formula; space group; case; functional; remark; result
Pt6ZrY5; No. 71; -; r²SCAN; -; "average atomic basin volume of yttrium from Bader analysis 14.6 Å^3; average atomic basin volume of zirconium from Bader analysis 12.9 Å^3; average atomic basin volume of platinum from Bader analysis 27.3 Å^3"
hafnium zirconate; No. 7; (V_O–Al_Zr) defect complex, alloy with ordered site occupancy; PBE0; -; "association energy for (Al_Zr–V_O)^{+2} formed from Al_Zr^{0} + V_O^{+2} (positive = bound) 0.83 eV; association energy for (Al_Zr–V_O)^{+1} formed from Al_Zr^{-1} + V_O^{+2} (positive = bound) 1.15 eV; association energy for (Al_Zr–V_O)^{0} formed from Al_Zr^{-1} + V_O^{+1} (positive = bound) 0.78 eV; association energy for (Al_Zr–V_O)^{-1} formed from Al_Zr^{-1} + V_O^{0} (positive = bound) 0.28 eV; association energy for (Al_Zr–V_O)^{-3} formed from Al_Zr^{-1} + V_O^{-2} (positive = bound) -0.43 eV"
CaSn2O10P2; No. 70; -; r²SCAN; -; "distance to the convex hull 64 meV atom⁻¹; E_coh 5.27 eV atom⁻¹; mass density 4.56 g/cm3; spin-orbit-corrected formation energy per atom -2.349 eV atom⁻¹"
C16H24Br4CuN2; No. 5; -; TPSSh; -; largest local magnetic moment (spin contribution) 0.491 Bohr magnetons
RhIr; No. 166; -; TPSS; -; "average DOS within approximately ±0.2 eV of the Fermi level 1.155 states/eV per atom; ⟨vF⟩ 6.046 10⁵ m/s"
Pd3NiTi2ZrAs4; No. 6; -; r²SCAN; -; resistivity × MFP, worst axis 275 ×10⁻¹⁶ Ω m²
Ir4NiMo5; No. 123; -; r²SCAN; -; Ni atomic magnetic moment μ(Ni) 0.42 Bohr magnetons
Rh5La2Si2; No. 123; -; r²SCAN; metallic, and in good metals electrons carry most of the heat; "bulk/shear modulus ratio 2.05; longitudinal sound velocity 4.92 km/s; shear sound velocity 2.68 km/s; average sound velocity 2.99 km/s; θ_Debye 342 K; minimal lattice thermal conductivity (k_min) 0.84 W/m-K"
Pm-3m TaIr3(100) on Pa-3 PtP2(100); -; -; r2SCAN+rVV10 with HSE06 band edges; this method failed a lab check: a barrier's change between two metals on one substrate; "barrier height ΦBn 1.02 eV; barrier height ΦBp 0.735 eV"
CaZnZr2N4; Cmcm; -; HSE06; -; "theoretical direct gap Eg^dir 1.68 eV; theoretical band gap including spin-orbit coupling 1.43 eV"
defect chalcopyrite mercury gallium telluride; No. 82; -; r²SCAN; -; theoretical energy gap 1.11 eV
Al3ZnSc3Si2; No. 189; -; mTASK; -; average DOS within approximately ±0.2 eV of the Fermi level 0.425 states/eV per atom
Li10N3Br; No. 187; (0001)-plane biaxial strain: +2%, cell clamped out of plane; PBEsol+D3(BJ); -; "E(ε) − E(0) 3.563 meV atom⁻¹; mean in-plane normal stress in the tension-positive convention 2.416 GPa"
elemental sulfur; No. 154; hole transport; HSE06 + spin-orbit coupling; -; "thermopower at 900 K for a doping level of 1e+18 cm⁻³ 764 uV/K; thermopower at 900 K for a doping level of 1e+19 cm⁻³ 565 uV/K; thermopower at 900 K for a doping level of 1e+20 cm⁻³ 368 uV/K; thermopower at 900 K for a doping level of 1e+21 cm⁻³ 178 uV/K"
LaAg2Bi2; Cmcm; -; r2SCAN+rVV10; -; "dNN(Ag–Ag) 2.82 Å; shortest Ag–Bi bond length 2.95 Å; dNN(Bi–Bi) 3.25 Å; shortest La–Bi bond length 3.36 Å"
Tl2MgSiTe4; No. 121; -; PBEsol; -; "elastic stiffness coefficient c33 59.60 GPa; elastic stiffness coefficient c44 13.60 GPa; isotropic Poisson ratio (VRH) 0.295; polycrystalline P-wave velocity 2.562 km/s; polycrystalline transverse sound velocity 1.381 km/s; θD^el 147.4 K"